r2SCAN meta-GGA run on BaH(OH) (P4/nmm, tetragonal) finished: convex hull distance ΔE_hull = 0.0 meV atom⁻¹, crystal binding energy relative to isolated atoms = 3.85 eV atom⁻¹, ρ = 4.60 g/cm3
r2SCAN meta-GGA run on ZrMoGe(1 0 1) surface (Pnma, orthorhombic), outermost layer ZrGe, subsurface Zr finished: WF = 3.67 eV
the study of a defect (r2SCAN+rVV10, against HSE06's band edges, with one trapped carrier's self-interaction removed) run on CsSbSe2 (P-1, triclinic), Sn incorporated on the Sb sublattice finished: dopant formation energy at mid-gap = 0.40 eV
r2SCAN+rVV10 run on KLiTe (P4/nmm) finished: 3p orbital population per K atom (occupied states) = 6.0, centroid of the occupied K 3p PDOS (E_VBM = 0) = -13.68 eV, 5s orbital population per Te atom (occupied states) = 1.8, centroid of the occupied Te 5s PDOS (E_VBM = 0) = -9.46 eV, 5p orbital population per Te atom (occupied states) = 5.3, centroid of the occupied Te 5p PDOS (E_VBM = 0) = -1.04 eV
r2SCAN meta-GGA run on Sr3P6O6N8 (P-3, trigonal), at 300 K finished: third- to second-order force ratio F_3/F_2 in percent at classical thermal displacements = 12, percentage of the inverse lifetime of heat-carrying phonons due to four-phonon collisions = 7, 100 × κ_C/(κ_P + κ_C) = 10
r2SCAN+rVV10 run on MnNiS4, As incorporated on the S sublattice (next to 1 Mn and 2 Ni) in a sheet, 1 in 24 (remark: doubtful: the moment doesn't fit the electron count, so bands are partly filled on this k-mesh) finished: total magnetization of the cell = 17.22 μ_B, max. atomic spin moment m_s = 3.090 μ_B
SG4 run on MgCdRh2N2 (P4/mmm, tetragonal) finished: near-Fermi-level density of states (DOS, window half-width ≈ 0.2 eV) = 0.484 states/eV per atom
r2SCAN+rVV10 run on In5Bi2Te (Cm, monoclinic) finished: ΔH_f = -0.09 eV atom⁻¹
r2SCAN+DMFT at 600 K with a fixed double counting, paramagnetic, from the conductivity under 0.5 eV run on Mn3CoSi (P213, cubic) finished: DMFT plasma frequency from the optical conductivity below 0.5 eV = 3.92 eV
r2SCAN+rVV10 run on F-43m BeTe(100) on P-4m2 InGaAs2(001) [zincblende (100)], fit 4 finished: minimum film–substrate interatomic distance = 2.27 angstrom
r2SCAN meta-GGA run on CsErCdTe3 (Cmcm) finished: fixed-lattice dE_VBM/dT at 300 K = 0.16 meV/K, fixed-lattice zero-point renormalisation of the valence band edge = 35 meV, VB edge energy shift ΔE_v at 300 K excluding lattice expansion = 73 meV
PET-OMAD-S (machine-learned potential) run on TiZnAl (Immm, orthorhombic) finished: G_Hill = 73.26 GPa, aggregate Young's modulus Y (VRH) = 179.5 GPa, Voigt-Reuss-Hill Poisson ratio ν_VRH = 0.225, speed of sound (longitudinal, polycrystalline) = 6.346 km s⁻¹, polycrystalline shear wave velocity = 3.781 km s⁻¹, θ_D from the mean sound velocity = 503.6 K